First-principles data

tetragonal CaZrV2O8 in I-4m2, tetragonal, Ho_Ca center, in the growth that favours it most; r2SCAN with HSE06 band edges (remark: further charges may be stable); defect formation energy ΔHD,q (q = +1, EF = EV): -3.02 eV; defect formation energy ΔHD,q (q = 0, EF = EV): 0.49 eV
trigonal Cs2Sc(HPO3)2F in P-3m1, trigonal; DFT (r2SCAN); density ρ: 3.34 g/cc; energy relative to competing phases: 79 meV/atom; crystal binding energy relative to isolated atoms: 4.84 eV per atom
tetragonal Ba5Ag2Sn in I4/mcm, tetragonal; DFT (r2SCAN); number of electrons per f.u. not assigned to any atom: 0.07
monoclinic Na2Li2ZrSe4 in C2/m, monoclinic; DFT (r2SCAN); hole mass along the b-axis: 0.45 m_e; hole effective mass at 9° from [10−1]: 0.69 m_e; effective hole mass along a direction tilted 29° from the normal to the a–b plane: 1.9 m_e
GaN channel with an amorphous Al0.7Si0.3ON0.43 dielectric; r2SCAN with hybrid band edges (remark: a learned potential made the glass; this method failed a lab check: barrier for electrons); conduction band offset (Al0.7Si0.3ON0.43 relative to GaN): 2.778 eV
orthorhombic Mn3Fe5 in Pmm2, orthorhombic; DFT (r2SCAN); net spin moment: 0.00 μB per atom
monoclinic Li2In3Zr10N15 in C2, monoclinic; DFT (r2SCAN); incompressibility: 210 GPa
triclinic Ba2Mg7H18 in P-1, triclinic; hybrid DFT (HSE06); calculated E_gap: 4.89 eV
Mg2InSn3 in P4/mmm; DFT (r2SCAN); Fermi-level density of states g(EF) in the presence of SOC: 0.43 per eV per atom
Ni9Al2Sn in P4/mmm; r2SCAN with spin–orbit coupling; MAE/V: -0.069 MJ/m³; E_MCA: -0.0074 meV per magnetic atom; spin magnetization μ₀M: 0.18 T
Ca2Ga2O5 in Ima2, (101) surface; DFT (r2SCAN) (remark: may be polar); specific surface energy: 1.54 J/m²
monoclinic Hg2MgSTe2 in Cm, monoclinic; hybrid DFT (HSE06); electron effective mass m*: 0.09 m_e
trigonal Gd3As2Te in P-3m1, trigonal; DFT (r2SCAN); elastic shear modulus: 47 GPa; elastic modulus (E): 117 GPa
rhombohedral Rb2Cu3AcF12 in R-3m, rhombohedral; DFT (r2SCAN); Cu atomic magnetic moment μ(Cu): 0.95 Bohr magnetons
CaSnN2 in Pna21; DFT (r2SCAN); first-order pressure coefficient of the electronic gap: 24.0 meV/GPa; calculated change in band gap per unit volumetric strain: -2.26 eV; calculated change in the smallest direct energy gap per unit volumetric strain: -2.26 eV; bulk modulus: 93.9 GPa
orthorhombic NdFeO3; hybrid DFT (HSE06) (remark: 4f levels left out); calculated E_gap: 3.63 eV [measured: optical gap 2.06 eV (orthorhombic)]
WC-type ZrTe, isolated Si impurity; DFT (r2SCAN) (remark: it replaces Te; with a chemical potential of -1.75 eV for the replaced atom); enthalpy of solution from the pure element: -0.64 eV
orthorhombic Sr2PdO3(001)/hexagonal MoTe2(0001) heterointerface; r2SCAN+rVV10 with HSE06 band edges; band offset VBM(Sr2PdO3) − VBM(MoTe2): 0.164 eV; band offset CBM(Sr2PdO3) − CBM(MoTe2): 0.986 eV
K5GaO4 in Pmmn; r2SCAN shifted to the HSE06 gap; refractive index n (λ → ∞): 1.65; high-frequency dielectric constant: 2.73; RI at 589 nm: 1.69; long-wavelength refractive-index anisotropy: 0.028; birefringence at a wavelength of 589 nm: 0.032; Abbe number: 23
tetragonal Pt9Cu2In in P4/mmm, tetragonal; DFT (r2SCAN); Fermi-level density of states g(EF) in the presence of SOC: 0.83 per eV per atom
cubic AlP(100)/cubic CdS(110); r2SCAN+rVV10; ideal work of separation: 1.23 J/m²; minimum interfacial distance: 2.15 Å; interfacial dipole shift: 1.17 eV
monoclinic Zn3Sn3Sb4P2 in Cm, monoclinic; DFT (r2SCAN); mean nearest-neighbour (NN) distance of phosphorus for a coordination number of 4: 2.502 Å; mean nearest-neighbour (NN) distance of antimony for a coordination number of 4: 2.745 Å
monoclinic Y2ZnO4 in C2/m, monoclinic, V_O center, site 4i at 0.08 0 0.65; r2SCAN with HSE06 band edges (remark: further charges may be stable); unpaired electron count at charge +2: 0.00; unpaired electron count at charge +1: 1; unpaired electron count at charge 0: 0.00
orthorhombic Si2N2O in Cmc21, orthorhombic, V_N center; PBE0 (remark: v_N(+3) can rearrange into a lower defect; v_N can rearrange into a lower defect); (3+/+) CTL above the VBM: 0.81 eV
Ag2ZnSiS4 in Pmn21; DFT (r2SCAN); frequency of the most intense Raman mode: 393 cm⁻¹; % of total integrated Raman intensity in the dominant peak: 28; scattering efficiency of the strongest Raman line: 500 ×10⁻⁹ per cm per sr; Raman efficiency (total): 1800 ×10⁻⁹ per cm per sr; Tr(ε∞)/3: 5.81
cubic Y3Sc2Al3O12 in Ia-3d, cubic; MS2; formation energy per atom: -3.53 eV per atom
monoclinic NaTl3Se2 in C2/m, monoclinic; r2SCAN+rVV10; electron occupation of the 6s subshell per thallium atom: 1.8; normalized first moment of the occupied Tl 6s projected density of states about the VBM: -4.93 eV; electron occupation of the 6p subshell per thallium atom: 1.1; electron occupation of the 4p subshell per selenium atom: 4.7; normalized first moment of the occupied Se 4p projected density of states about the VBM: -1.92 eV
orthorhombic RuGa2 in Fddd, orthorhombic; DFT (r2SCAN); dω/dP of the highest-frequency Γ-point mode: 2.59 cm⁻¹ per GPa; mode Grüneisen parameter of the highest-frequency zone-center phonon: 1.56; Raman pressure coefficient ∂ω/∂p (highest-frequency Raman line): 2.59 cm⁻¹ per GPa; lowest Grüneisen coefficient of Brillouin-zone-centre vibrations with frequencies exceeding 50 cm⁻¹: 1.22; bulk modulus from hydrostatic compression: 176 GPa; maximum phonon frequency ω_max at the Gamma point (no NAC): 292 cm⁻¹
Si3AsH6 in P-3; DFT (r2SCAN); density ρ: 1.11 g/cc; energy relative to competing phases: 35 meV/atom; crystal binding energy relative to isolated atoms: 3.08 eV per atom
tetragonal HfIrPdZn in I-4m2, tetragonal; DFT (r2SCAN); stiffness coefficient c11: 250 GPa; stiffness coefficient c12: 160 GPa; stiffness coefficient c13: 172 GPa; stiffness coefficient c33: 274 GPa; stiffness coefficient c44: 97.2 GPa; stiffness coefficient c66: 117 GPa
zircon-type ScVO4 in I41/amd, tetragonal, (101) face, outermost layer Sc, subsurface 2 O, from the bulk band edges; hybrid DFT (HSE06); surface electron affinity χ: 3.42 eV
trigonal Sr2SH2 in P-3m1, trigonal; DFT-PBEsol; G_VRH: 28.61 GPa; Young's modulus E in the Hill approximation: 70.82 GPa; elastic stiffness constant C11: 79.53 GPa; elastic stiffness constant C12: 23.68 GPa; elastic stiffness constant C13: 29.24 GPa; elastic stiffness constant C33: 82.05 GPa